DFT-r2SCAN gives hexagonal Cr1 Os4 in P6$_3$/mmc a volume of 13.9 Å³/atom.
BLYP predicts that rhombohedral Mo3 Ta2 in R$\bar{3}$m has a formation energy of -0.17 eV/atom.
r²SCAN+D3 gives Be6CH4Cl12 in I-43m a magnetic moment of 0.00 μB/atom.
optB86b-vdW gives tetragonal F31 I1 Sn8 in P4mm a magnetic moment of 0.00 μB/atom.
MACE-MPA-0 (machine-learned potential) gives L10 NiCu in P4/mmm a volume of 11.5 Å³/atom.
DFT-r2SCAN predicts that tetragonal ordered Mg$_{0.5}$Cd$_{0.5}$Pd in P4/mmm has a density of 8.91 g/cm³, an energy above competing phases of -6 meV/atom, a cohesive energy of 3.35 eV/atom and a states at Fermi level of 0.25 per eV per atom.
r²SCAN+U gives orthorhombic Cr1 Mn1 O6 Tb1 in Cmcm a formation energy of -2.35 eV/atom.
r²SCAN+D4 gives trigonal Al2 Br2 Te4 Zr1 in P$\bar{3}$m1 a magnetic moment of 0.00 μB/atom.
DFT-PBE predicts that tetragonal H4 Pd1 Rb2 in P4$_2$/mnm has a density of 3.05 g/cm³, an energy above competing phases of -51 meV/atom and a cohesive energy of 2.33 eV/atom.
DD-RSH-CAM with spin-orbit coupling predicts that Na5Br2Cl3 in R-3m has a calculated excess of the least direct gap over the band gap by DD-RSH-CAM of 0.00 eV.
rev-vdW-DF2 gives trigonal C2 Si1 W1 in P3m1 a density of states within about 0.2 eV of the Fermi level of 0.343 states/eV per atom.
DFT-r2SCAN gives trigonal F1 H3 Li4 in P3m1 a formation energy of -1.11 eV/atom.